According to HSE06 + SOC, the interface of AlGaN (Al content 37.5%) with In<sub>0.1875</sub>Al<sub>0.5</sub>Ga<sub>0.3125</sub>N on GaN(0001) (remark: this method failed a lab check: barrier for holes) has a valence band offset of Al<sub>0.375</sub>Ga<sub>0.625</sub>N with respect to In<sub>0.1875</sub>Al<sub>0.5</sub>Ga<sub>0.3125</sub>N of -0.104 eV.

At the a dielectric-dependent hybrid + SOC level, the interface of Ca<sub>0.5</sub>Pb<sub>0.5</sub>ZrO<sub>3</sub> with Sr<sub>0.5</sub>Ca<sub>0.5</sub>SnO<sub>3</sub> on Sr<sub>0.5</sub>Ca<sub>0.5</sub>SnO<sub>3</sub>(001) shows a valence band offset of Ca<sub>0.5</sub>Pb<sub>0.5</sub>ZrO<sub>3</sub> with respect to Sr<sub>0.5</sub>Ca<sub>0.5</sub>SnO<sub>3</sub> of 1.771 eV, a computed band gap E<sub>g</sub> of Ca<sub>0.5</sub>Pb<sub>0.5</sub>ZrO<sub>3</sub> of 4.303 eV and a computed band gap E<sub>g</sub> of Sr<sub>0.5</sub>Ca<sub>0.5</sub>SnO<sub>3</sub> of 4.622 eV.

At the HSE06 + SOC level, the interface of In<sub>0.125</sub>Al<sub>0.25</sub>Ga<sub>0.625</sub>Sb with In<sub>0.4375</sub>Al<sub>0.4375</sub>Ga<sub>0.125</sub>As<sub>0.375</sub>Sb<sub>0.625</sub> on InAs(110) shows a valence band offset of In<sub>0.125</sub>Al<sub>0.25</sub>Ga<sub>0.625</sub>Sb with respect to In<sub>0.4375</sub>Al<sub>0.4375</sub>Ga<sub>0.125</sub>As<sub>0.375</sub>Sb<sub>0.625</sub> of 0.309 eV and a computed band gap E<sub>g</sub> of In<sub>0.125</sub>Al<sub>0.25</sub>Ga<sub>0.625</sub>Sb of 0.804 eV.

According to a dielectric-dependent hybrid + SOC, the interface of BaTiO<sub>3</sub> with PbTi<sub>0.5</sub>Ge<sub>0.5</sub>O<sub>3</sub> on BaTiO<sub>3</sub>(001) has a valence band offset of BaTiO<sub>3</sub> with respect to PbTi<sub>0.5</sub>Ge<sub>0.5</sub>O<sub>3</sub> of -0.973 eV, a computed band gap E<sub>g</sub> of BaTiO<sub>3</sub> of 3.187 eV and a computed band gap E<sub>g</sub> of PbTi<sub>0.5</sub>Ge<sub>0.5</sub>O<sub>3</sub> of 3.041 eV.